First-principles data

With r2SCAN meta-GGA, we obtain for Co4Ni2Pd3 [C2/m] a plasma frequency of 5.17 eV, a rms Fermi velocity of 4.22 ×10⁵ m/s, a resistivity times mean free path of 10.9 ×10⁻¹⁶ Ω m², a lowest plasma frequency of 4.72 eV, a highest plasma frequency of 5.69 eV and a resistivity times mean free path along best axis of 9.16 ×10⁻¹⁶ Ω m². With r2SCAN+rVV10, we obtain for CeAg3I8 [R-3m] a plasma frequency of 0.88 eV, a rms Fermi velocity of 1.23 ×10⁵ m/s, a resistivity times mean free path of 90.4 ×10⁻¹⁶ Ω m², a lowest plasma frequency of 0.78 eV, a highest plasma frequency of 0.92 eV and a resistivity times mean free path along best axis of 80.2 ×10⁻¹⁶ Ω m².